Calculated properties

Within r2SCAN+rVV10, carbon monofluoride (CF) (P-3m1) is found to have a net moment of 0.00 μB/formula unit.
TiK2At6 (P4/mnc) was studied in r2SCAN+rVV10, where its net moment equals 0.00 μB/formula unit.
BaPtN (Cmcm) was studied in r2SCAN+rVV10 (remark: the magnetic order is undecided), where its net moment equals 0.28 μB/formula unit.
Within r2SCAN, AlB2-type chromium diboride is found to have a net moment of 0.00 μB/formula unit.
Within r2SCANh, Be2CuLi3Se4 (I-42m) is found to have a net moment of 0.00 μB/formula unit.
Within r2SCAN, La3CSb (P4/mbm) is found to have a net moment of 0.00 μB/formula unit.
Within r2SCAN, Ga3Sc10Sb3 (P-62m) (remark: the magnetic order is undecided) is found to have a net moment of 0.76 μB/formula unit.
Within r2SCAN+rVV10, Bi2Sb3P3 (R3m) is found to have a net moment of 0.00 μB/formula unit.
Pb7Sb2F20 (P-1) was studied in r2SCAN+rVV10, where its net moment equals 0.00 μB/formula unit.
Within LDA, FeMnNi2 (P4/mmm) is found to have a net moment of 4.19 μB/formula unit.
Al3AgMn2 (P4/mmm) was studied in SCAN+rVV10 (remark: other calculations of this phase find no net moment), where its net moment equals 4.89 μB/formula unit.
cubic Rb2TiF6 (Fm-3m) was studied in r2SCAN+U, where its net moment equals 0.00 μB/formula unit.